First-principles data

CaLaN4 (space group C2, no. 5)
functional: r²SCAN
real part of the dielectric constant at a wavelength of 633 nm: -4.2
imaginary part of the relative permittivity at 633 nm: 1.0

Nb2RhPd (space group P4/mmm, no. 123)
functional: r²SCAN
real part of the dielectric constant at a wavelength of 633 nm: -11
imaginary part of the relative permittivity at 633 nm: 30

Y3Zr2Zn3 (space group Immm, no. 71)
functional: r²SCAN
real part of the dielectric constant at a wavelength of 633 nm: 2.7
imaginary part of the relative permittivity at 633 nm: 21

Zr2RhIr3Si4 (space group P-4m2)
functional: r²SCAN
real part of the dielectric constant at a wavelength of 633 nm: 5.8
imaginary part of the relative permittivity at 633 nm: 17

Sr4Ag3Ga (space group Pmm2, no. 25)
functional: r²SCAN
real part of the dielectric constant at a wavelength of 633 nm: -6.7
imaginary part of the relative permittivity at 633 nm: 9.3

IrHgIn3 (space group Pm-3m, no. 221)
functional: r²SCAN
real part of the dielectric constant at a wavelength of 633 nm: 19
imaginary part of the relative permittivity at 633 nm: 12

Sr2RhZn (space group Amm2, no. 38)
functional: r²SCAN
real part of the dielectric constant at a wavelength of 633 nm: -1.5
imaginary part of the relative permittivity at 633 nm: 13

Zr10Sn7 (space group P-31m, no. 162)
functional: r²SCAN
real part of the dielectric constant at a wavelength of 633 nm: 3.2
imaginary part of the relative permittivity at 633 nm: 16

FeNi6Cu (space group P-6m2, no. 187)
functional: r²SCAN
real part of the dielectric constant at a wavelength of 633 nm: -13
imaginary part of the relative permittivity at 633 nm: 26

Ti2TaNb (space group Cmcm)
functional: r²SCAN
real part of the dielectric constant at a wavelength of 633 nm: -3.7
imaginary part of the relative permittivity at 633 nm: 14

Ta3Nb4Au2 (space group C2/m, no. 12)
functional: r²SCAN
real part of the dielectric constant at a wavelength of 633 nm: -6.0
imaginary part of the relative permittivity at 633 nm: 25

Ba2Pd3AuSb4 (space group P-4m2, no. 115)
functional: r2SCAN+rVV10
real part of the dielectric constant at a wavelength of 633 nm: -2.4
imaginary part of the relative permittivity at 633 nm: 9.2

NbPt6Cu5 (space group Cmmm, no. 65)
functional: r²SCAN
real part of the dielectric constant at a wavelength of 633 nm: -1.8
imaginary part of the relative permittivity at 633 nm: 30

Ca2Mg3Ag (space group P6_3/mmc, no. 194)
functional: r²SCAN
real part of the dielectric constant at a wavelength of 633 nm: -16
imaginary part of the relative permittivity at 633 nm: 7.1

ZrNiIn (space group P-62m)
functional: r²SCAN
real part of the dielectric constant at a wavelength of 633 nm: 4.0
imaginary part of the relative permittivity at 633 nm: 30

Nb2NiCu (space group P4/mmm, no. 123)
functional: r²SCAN
real part of the dielectric constant at a wavelength of 633 nm: -10
imaginary part of the relative permittivity at 633 nm: 14

Y4PNSe2 (space group P2/m, no. 10)
functional: r²SCAN
real part of the dielectric constant at a wavelength of 633 nm: 1.8
imaginary part of the relative permittivity at 633 nm: 3.5

Ta3Nb3Ir2 (space group R32, no. 155)
functional: r²SCAN
real part of the dielectric constant at a wavelength of 633 nm: 0.56
imaginary part of the relative permittivity at 633 nm: 39

Mg2RhAg (space group Fm-3m)
functional: r²SCAN
real part of the dielectric constant at a wavelength of 633 nm: -9.8
imaginary part of the relative permittivity at 633 nm: 10

Mg8NiPt2 (space group Immm, no. 71)
functional: r²SCAN
real part of the dielectric constant at a wavelength of 633 nm: -9.8
imaginary part of the relative permittivity at 633 nm: 15

Ni2CuAuZn4 (space group R-3m, no. 166)
functional: r²SCAN
real part of the dielectric constant at a wavelength of 633 nm: -5.4
imaginary part of the relative permittivity at 633 nm: 7.8

Ta3Ni2Si (space group Fd-3m, no. 227)
functional: r²SCAN
imaginary part of the relative permittivity at 633 nm: 21

Ag8Au2Zn (space group C2/m)
functional: r²SCAN
real part of the dielectric constant at a wavelength of 633 nm: -18
imaginary part of the relative permittivity at 633 nm: 2.4

Ti (space group Ibam, no. 72)
functional: r²SCAN
real part of the dielectric constant at a wavelength of 633 nm: 0.39
imaginary part of the relative permittivity at 633 nm: 32

MnIrO4 (space group Cmmm, no. 65)
functional: r2SCAN+U
real part of the dielectric constant at a wavelength of 633 nm: 9.2
imaginary part of the relative permittivity at 633 nm: 7.9

MgHf2Ir2 (space group P4/mbm)
functional: r²SCAN
real part of the dielectric constant at a wavelength of 633 nm: 4.2
imaginary part of the relative permittivity at 633 nm: 15

La2YMgO (space group P4/mmm)
functional: r2SCAN+rVV10
real part of the dielectric constant at a wavelength of 633 nm: -7.4
imaginary part of the relative permittivity at 633 nm: 22

Fe3Pt (space group Cmcm, no. 63)
functional: r²SCAN
real part of the dielectric constant at a wavelength of 633 nm: -5.8
imaginary part of the relative permittivity at 633 nm: 18

Hf4Ir3Zn (space group I4/mmm, no. 139)
functional: r²SCAN
real part of the dielectric constant at a wavelength of 633 nm: -2.1
imaginary part of the relative permittivity at 633 nm: 18

ErMoC2 (space group Pnma, no. 62)
functional: r²SCAN
real part of the dielectric constant at a wavelength of 633 nm: 4.1
imaginary part of the relative permittivity at 633 nm: 20

Mg2Pt2Zn (space group Immm, no. 71)
functional: r²SCAN
real part of the dielectric constant at a wavelength of 633 nm: -1.9
imaginary part of the relative permittivity at 633 nm: 9.4

Ba2ZnIn4Ga3 (space group P-4m2, no. 115)
functional: r²SCAN
real part of the dielectric constant at a wavelength of 633 nm: -0.84
imaginary part of the relative permittivity at 633 nm: 26